Simulation summary

r2SCAN+D4 run on RbCuS in Cmcm finished: static relative permittivity = 5.5
RPA+ on r2SCAN's orbitals run on Al2O3 (alumina), P interstitial migration, corundum, q = +5 (remark: r2SCAN's barrier changed by +0.91 eV from the smaller supercell to the larger, so it may not be converged in the cell's size; this method missed its lab check) finished: barrier to long-range migration in 3D = 3.84 eV
r2SCAN+rVV10 with HSE06 band edges run on F-43m CdTe(100) on Pmn21 Te2SO7(010) finished: valence band offset (CdTe relative to Te2SO7) = 4.25 eV, conduction band offset (CdTe relative to Te2SO7) = 0.72 eV
r²SCAN run on Y3O4Cl in Cmcm, at 600 K finished: phonon frequency below which 50% of the heat is carried = 109 1/cm, phonon frequency below which 90% of the heat is carried = 410 1/cm
r2SCAN+rVV10 run on Sr5YS6 in C2/m finished: hyperbolic bandwidth = 0.00 eV, ⟨ε_2^inter⟩ (800–2500 nm) = 0.29
r2SCAN + SOC run on BaAg2O4 in I41/a (remark: The undoped crystal's own electrons and holes change the coefficient by 10 μV/K or more up to 10¹⁹ per cm³ at 900 K, and the second set's often at heavier doping and lower temperature too. Those values hang on the gap, and on giving electrons and holes the same relaxation time. r2SCAN usually makes a gap too narrow; The holes are so heavy that they may hop rather than move in bands, which the calculation assumes) finished: intrinsic carrier concentration at 600 K = 1e+16 per cm³, intrinsic carrier concentration at 900 K = 1.1e+18 per cm³
r²SCAN run on NaMgAlH6 in P42nm finished: absolute value of the nuclear quadrupole coupling constant of magnesium = 1.99 MHz, position of the highest-frequency peak in the magnesium NQR spectrum = 0.597 MHz, EFG V_zz (Al) = 0.38 ×10²¹ V/m², asymmetry parameter of the electric field gradient at Al = 0.36, absolute value of the nuclear quadrupole coupling constant of aluminum = 1.34 MHz, position of the highest-frequency peak in the aluminum NQR spectrum = 0.392 MHz
GGA-PBEsol run on YRhPO(100) surface in P4/nmm, 5.9 Å film finished: workfunction = 4.19 eV